First-principles data

| crystal | functional | remark | result |
|---|---|---|---|
| non-crystalline Zr0.87Hf0.13O2 | r2SCAN+rVV10 | a learned potential made the glass | average Z*(Hf) 5.15 e; average Z*(O) -2.60 e; average Z*(Zr) 5.20 e |
| non-crystalline In2O3-SnO2-SiO2 (32.5 mol% In2O3 and 18.5 mol% SiO2, balance SnO2) | r2SCAN+rVV10 | a learned potential made the glass | average Z*(In) 3.31 e; average Z*(O) -2.03 e; average Z*(Si) 3.32 e; average Z*(Sn) 3.99 e |
| non-crystalline Al0.45Sr0.27Si0.23Ba0.05OxNy (N/(N+O) = 0.32) | r2SCAN+rVV10 | a learned potential made the glass | average Z*(Al) 2.51 e; average Z*(Ba) 2.64 e; average Z*(N) -2.26 e; average Z*(O) -1.97 e; average Z*(Si) 2.91 e; average Z*(Sr) 2.46 e |
| amorphous As5Te50S45 | r2SCAN+rVV10 | a learned potential made the glass | average Z*(As) 2.07 e; average Z*(S) -1.21 e; average Z*(Te) 0.88 e |
| non-crystalline SiO2-Al2O3-CaO (18 mol% CaO and 12.4 mol% Al2O3, balance SiO2) | r2SCAN+rVV10 | a learned potential made the glass | average Z*(Al) 2.69 e; average Z*(Ca) 2.35 e; average Z*(O) -1.69 e; average Z*(Si) 3.15 e |
| non-crystalline SiO2-B2O3-TiO2 (29 mol% B2O3 and 6.5 mol% TiO2, balance SiO2) | r2SCAN+rVV10 | a learned potential made the glass; the cells have voids | average Z*(B) 2.26 e; average Z*(O) -1.61 e; average Z*(Si) 3.31 e; average Z*(Ti) 3.76 e |
| non-crystalline Si0.94La0.06OxNy (N/(N+O) = 0.35) | r2SCAN+rVV10 | a learned potential made the glass | average Z*(La) 3.84 e; average Z*(N) -2.11 e; average Z*(O) -1.81 e; average Z*(Si) 3.19 e |
| amorphous In37Hf25Ga20Zn18 oxide | r2SCAN+rVV10 | a learned potential made the glass | average Z*(Ga) 3.01 e; average Z*(Hf) 4.86 e; average Z*(In) 3.29 e; average Z*(O) -2.23 e; average Z*(Zn) 2.17 e |
| non-crystalline Si0.59Sr0.24B0.17OxNy (N/(N+O) = 0.54) | r2SCAN+rVV10 | a learned potential made the glass | average Z*(B) 1.84 e; average Z*(N) -2.20 e; average Z*(O) -1.92 e; average Z*(Si) 3.14 e; average Z*(Sr) 2.47 e |
| non-crystalline Bi2O3-PbO (46 mol% Bi2O3, balance PbO) | r2SCAN+rVV10 | a learned potential made the glass | average Z*(Bi) 3.74 e; average Z*(O) -2.57 e; average Z*(Pb) 2.80 e |
| non-crystalline P2O5-doped SiO2 (17 mol% P2O5) | r2SCAN+rVV10 | a learned potential made the glass | average Z*(O) -1.55 e; average Z*(P) 3.40 e; average Z*(Si) 3.32 e |
| non-crystalline Sn0.54Zn0.46O1.54 | r2SCAN+rVV10 | a learned potential made the glass | average Z*(O) -2.08 e; average Z*(Sn) 4.04 e; average Z*(Zn) 2.20 e |
| amorphous Y70Al11Zr10Hf9 oxide | r2SCAN+rVV10 | a learned potential made the glass | average Z*(Al) 2.74 e; average Z*(Hf) 4.63 e; average Z*(O) -2.40 e; average Z*(Y) 3.74 e; average Z*(Zr) 4.80 e |
| amorphous Zr52Al24Si19Hf5 oxynitride with 36% N | r2SCAN+rVV10 | a learned potential made the glass | average Z*(Al) 2.95 e; average Z*(Hf) 4.95 e; average Z*(N) -2.87 e; average Z*(O) -2.42 e; average Z*(Si) 3.39 e; average Z*(Zr) 4.82 e |
| non-crystalline SiOxNy (N/(N+O) = 0.51) | r2SCAN+rVV10 | a learned potential made the glass | average Z*(N) -2.20 e; average Z*(O) -1.84 e; average Z*(Si) 3.22 e |
| non-crystalline Sb54Se46 | r2SCAN+rVV10 | a learned potential made the glass | average Z*(Sb) 2.21 e; average Z*(Se) -2.60 e |